DFT results

Q: What does PBEsol give for BeMgZn2S4 (P-42m, #111) (-1% equibiaxial strain in (100))?
A: The energy relative to the unstrained structure is 1.119 meV/atom and the half-trace of the in-plane stress tensor (compression negative) is -0.975 GPa.

Q: What does GAM give for a Pb-for-Au substitution (Pb_{Au}) in auricupride (AuCu3) (substitution level 1/8)?
A: The near-Fermi-level density of states (DOS, window half-width ≈ 0.4 eV) is 0.278 states/eV per atom.

Q: What does r²SCAN give for the 189Os Mössbauer spectrum of Sr3Os2O10 (C2/m, #12)?
A: The δ(Os) relative to the ¹⁸⁹Ir source is -2.05 mm/s.

Q: What does r²SCAN+rVV10 give for 2H-MoSe2?
A: The bulk modulus divided by modulus of rigidity is 1.75, the longitudinal speed of sound is 3.53 km s⁻¹, the transverse sound velocity is 2.01 km s⁻¹, the average sound velocity is 2.24 km s⁻¹, the θ_D is 242 K and the minimum lattice thermal conductivity κ_min is 0.55 W/m-K.

Q: What does LDA give for Cs3BO3 (P63/m)?
A: The volume is 26.8 A^3/atom.

Q: What does r²SCAN give for Sc6PtZn5 (Cmmm, #65)?
A: The real dielectric function ε_1(633 nm) is -0.19 and the ε_2 at 633 nm is 15.

Q: What does r²SCAN give for La3Mg3Pd2In (P-62m, #189)?
A: The partial DOS of La 5d states at E_F per eV and La atom is 0.88, the partial DOS of La 4f states at E_F per eV and La atom is 0.11, the partial DOS of Pd 4d states at E_F per eV and Pd atom is 0.11, the partial DOS of In 5s states at E_F per eV and In atom is 0.013 and the partial DOS of In 5p states at E_F per eV and In atom is 0.33.

Task: estimate the r²SCAN result for LaRhCuP2 (I-4m2, #119).
Answer: CIELAB lightness 76, redness (a*) 0.00, CIELAB b* 7 and CIELAB chroma C* 7

Q: What does r²SCAN, quasi-harmonic to first order give for CaZn2O3 (Cmc21, #36)?
A: The average linear CTE at 300 K (r2SCAN) is 4.9 ppm/°C, the linear thermal expansivity α averaged from 300 K to 1000 K using the r2SCAN meta-GGA is 6.4 ppm/°C, the mode-averaged Grüneisen parameter at 300 K calculated with the r²SCAN functional is 0.66, the thermal pressure coefficient αK_T at 300 K calculated with r²SCAN is 1.68 MPa/K, the linear thermal expansion coefficient along the a axis at 300 K (r2SCAN) is 1.3 ppm/°C and the linear thermal expansion coefficient along the b axis at 300 K (r2SCAN) is -2.1 ppm/°C.

Q: What does r²SCAN+rVV10 give for a neutral Co-on-Mn antisite in MnRuCoGa (F-43m) (32-atom cell, from the pure elements)?
A: The energy of formation is 0.55 eV.

Task: estimate the r²SCAN result for Sr2Ni3AuSb4 (P-4m2).
Answer: partial DOS of Sr 4d states at E_F per eV and Sr atom 0.25, partial DOS of Ni 3d states at E_F per eV and Ni atom 0.60, partial DOS of Au 5d states at E_F per eV and Au atom 0.11, partial DOS of Sb 5s states at E_F per eV and Sb atom 0.041 and partial DOS of Sb 5p states at E_F per eV and Sb atom 0.37

Task: estimate the r²SCAN result for Ca3Au9Zn2 (Immm).
Answer: partial DOS of Ca 3d states at E_F per eV and Ca atom 0.33, partial DOS of Au 5d states at E_F per eV and Au atom 0.064 and partial DOS of Zn 3d states at E_F per eV and Zn atom 0.005

Task: estimate the r²SCAN and r²SCAN+rVV10 result for Ba4P3 (Pbam, #55).
Answer: highest infrared-active longitudinal optical mode frequency 268 1/cm

Q: What does DD-RSH-CAM give for a Ga-site vacancy (V_{Ga}) in AgGaP2Se6 (P-31c, #163) (remark: further charges may be stable)?
A: The charge-state transition level (2-/1-) referenced to the VBM is 1.00 eV, the charge-state transition level (2-/1-) under the CBM is 0.64 eV, the charge-state transition level (3-/2-) referenced to the VBM is 1.42 eV and the charge-state transition level (3-/2-) under the CBM is 0.23 eV.

Task: estimate the MACE-MPA-0+D3(BJ) (machine-learned potential) result for Sb4Ta2O11 (P-1, #2).
Answer: volume 14.6 A^3/atom

Q: What does LAK give for TiV3 (Cmcm, #63)?
A: The near-Fermi-level density of states (DOS, window half-width ≈ 0.2 eV) is 1.486 states/eV per atom.